First-principles data

tetragonal YHfN2 (I41/amd) | r2SCAN meta-GGA | volume of the unit cell 206.6 Å³ | number of atoms in the cell 16
rhombohedral Co2NiIn2 (R3m) | HSE12 | volume of the unit cell (hexagonal axes) 234.3 Å³ | number of atoms in the cell 15
AuBe5-type ZrNi5 (F-43m) | MS2 | volume of the unit cell 291.8 Å³ | number of formula units Z 4 | volume per atom 12.16 Å³
tetragonal Zn2PbSe4 (I-4) | DFT (PBEsol) | volume of the unit cell 356.5 Å³ | number of atoms in the cell 14
NbMn4Cd (F-43m) | MS-B86bl (remark: doubtful) | volume of the unit cell (Z = 4) 316.0 Å³
cubic KBi2 (Fd-3m) | r2SCAN meta-GGA (remark: doubtful: the k-mesh, or the interpolation on it, may be too coarse) | volume of the unit cell 856.8 Å³ | number of atoms in the cell 24
monoclinic Zr4N3 (C2/m) | DFT (PBEsol) | volume of the unit cell 189.5 Å³ | number of atoms in the cell 14
MnZnOS (P3m1) | SevenNet-l3i5 (machine-learned potential) | volume of the unit cell 68.12 Å³ | number of atoms in the cell 4
rhombohedral InBPSb (R3m) | PET-OMAD-S (machine-learned potential) | volume of the unit cell (hexagonal axes, 12 atoms) 257.3 Å³ | volume per atom 21.44 Å³
cubic PtAlSi (F-43m) | SG4 | volume of the unit cell (12 atoms) 193.4 Å³ | volume per atom 16.12 Å³
monoclinic ZrTa5C2 (Pm) | r2SCAN meta-GGA | volume of the unit cell (Z = 10) 1239 Å³
orthorhombic PbSnS2 (Pmmn) | r2SCAN meta-GGA | volume of the unit cell 210.5 Å³ | number of formula units Z 2